Simulation summary

Calculations on HfNi3Pt4 (I4/mmm) with r²SCAN yield a hyperbolic bandwidth of 0.00 eV and a mean ε2 over 800–2500 nm (interband only, no Drude term) of 59.
Calculations on rhombohedral AgPtPdB (R3m, no. 160) with r²SCAN yield a hyperbolic bandwidth of 0.00 eV and a mean ε2 over 800–2500 nm (interband only, no Drude term) of 26.
With r²SCAN, we obtain for tetragonal Al<sub>3</sub>PtSc<sub>4</sub> (P4/mmm, no. 123) a hyperbolic bandwidth of 0.00 eV and a mean ε2 over 800–2500 nm (interband only, no Drude term) of 28.
With r²SCAN, we obtain for monoclinic Cu<sub>2</sub>IrMg<sub>8</sub> (C2/m, no. 12) a hyperbolic bandwidth of 0.00 eV and a mean ε2 over 800–2500 nm (interband only, no Drude term) of 48.